According to SevenNet-0+D3(BJ) (machine-learned potential), 2H-stannic sulfide has a conventional cell volume of 68.00 Å³ and a number of atoms in the cell of 3. According to SevenNet-l3i5 (machine-learned potential), tetragonal TiAl2PbO6 (I-42m, #121) has a conventional cell volume of 205.2 Å³, a number of formula units Z of 2 and a volume per atom of 10.26 Å³. According to r2SCAN+U, KNa2CaFe2(PO4)3 (C2/c) has a conventional cell volume of 1035 Å³, a number of formula units Z of 4 and a volume per atom of 12.32 Å³. At the PET-OMat-S (machine-learned potential) level, rhombohedral AlBP2 (R3m, #160) shows a conventional cell volume (hexagonal axes, Z = 3) of 194.0 Å³ and a volume per atom of 16.16 Å³. According to r2SCAN+rVV10, rhombohedral CmH2Br (R-3m, #166) has a conventional cell volume (hexagonal axes) of 396.2 Å³ and a number of atoms in the cell of 24. At the PBEsol level, monoclinic NaBH3 (C2/m, #12) shows a conventional cell volume (20 atoms) of 189.4 Å³. At the GFN1-xTB (tight binding) level, monoclinic Pb4Se2TeS (Cm, #8) shows a conventional cell volume of 418.9 Å³ and a number of atoms in the cell of 16. At the PBE level, Dion–Jacobson Nb3Sr2RbO10 shows a conventional cell volume of 242.1 Å³, a number of atoms in the cell of 16 and a volume per atom of 15.13 Å³. At the r2SCAN level, cubic Tc4ZrGe3 (Im-3m, #229) shows a conventional cell volume (Z = 2) of 235.8 Å³. According to SevenNet-l3i5 (machine-learned potential), orthorhombic CdHgSeTe (Amm2, #38) (remark: doubtful: it relaxed to a cell whose proportions differ from the given one's by over 8%) has a conventional cell volume of 234.3 Å³, a number of formula units Z of 2 and a volume per atom of 29.29 Å³. At the PET-OMAD-S (machine-learned potential) level, cubic ordered LaSb0.25As0.75 (Pm-3m, #221) shows a conventional cell volume of 243.6 Å³, a number of atoms in the cell of 8 and a volume per atom of 30.45 Å³. According to PET-MAD-S 1.6 (machine-learned potential), rhombohedral Zr2Nb2C3N (R-3m, #166) has a conventional cell volume (hexagonal axes, Z = 3) of 288.4 Å³. At the r2SCAN level, cubic Mn8N (Fm-3m, #225) shows a conventional cell volume of 494.2 Å³ and a number of formula units Z of 4. At the r2SCAN level, trigonal cesium hexafluorostannate(IV) (Cs2SnF6) (P-3m1, #164) shows a conventional cell volume of 173.2 Å³ and a number of formula units Z of 1. At the r2SCAN level, orthorhombic europous carbonate (EuCO3) (Pmmn, #59) shows a conventional cell volume (Z = 2) of 114.9 Å³. According to PBE, orthorhombic InNiMg3La (Cmcm, #63) has a conventional cell volume (24 atoms) of 552.7 Å³. According to LAK, β-CuCNS (P6_3mc, #186) has a conventional cell volume of 141.7 Å³, a number of formula units Z of 2 and a volume per atom of 17.71 Å³. At the r2SCAN+rVV10 level, monoclinic Bi2SnPd2 (P2_1/m, #11) shows a conventional cell volume (Z = 16) of 1809 Å³. According to r2SCAN, tetragonal LiKS (P4/nmm, #129) has a conventional cell volume of 129.1 Å³, a number of formula units Z of 2 and a volume per atom of 21.52 Å³. At the r2SCAN level, TiNbAl5Si (P4/mmm) shows a conventional cell volume of 122.4 Å³ and a number of formula units Z of 1. At the PET-MAD-S 1.6 (machine-learned potential) level, trigonal Sn4In3AlSr4 (P3m1, #156) shows a conventional cell volume of 371.1 Å³ and a number of formula units Z of 1. According to PET-OMat-S (machine-learned potential), Ti4NiPt (P4/mmm) has a conventional cell volume (Z = 1) of 92.32 Å³ and a volume per atom of 15.39 Å³. According to PBEsol, triclinic IrCdRbIBr3Cl2 (P1, #1) has a conventional cell volume (Z = 1) of 297.3 Å³. According to PBEsol, monoclinic AgNi4 (C2/m, #12) has a conventional cell volume (Z = 2) of 117.4 Å³. According to BEEF-vdW, Ti2WAu (Ama2) has a conventional cell volume of 264.7 Å³ and a number of atoms in the cell of 16. At the HSE06 level, tetragonal ZnMgLa2N (P4/mmm, #123) shows a conventional cell volume (Z = 1) of 113.9 Å³. At the HSE06 level, Si (Ia-3) shows a conventional cell volume (16 atoms) of 289.6 Å³. At the HSE06 level, Rb2In2SeS3 (Pm) shows a conventional cell volume of 209.5 Å³ and a number of atoms in the cell of 8. According to r2SCAN+U, monoclinic NiCO4 (P2_1, #4) has a conventional cell volume (24 atoms) of 251.5 Å³. According to r2SCAN, tetragonal NbSiC (P4/nmm, #129) has a conventional cell volume (Z = 2) of 71.36 Å³ and a volume per atom of 11.89 Å³. According to r2SCAN+SOC, tetragonal AgMgSr4 (P4/mmm, #123) has a conventional cell volume of 242.6 Å³ and a number of atoms in the cell of 6. At the r2SCAN+U+rVV10 level, trigonal MoVCsCl6 (P3m1, #156) shows a conventional cell volume of 269.3 Å³, a number of formula units Z of 1 and a volume per atom of 29.92 Å³.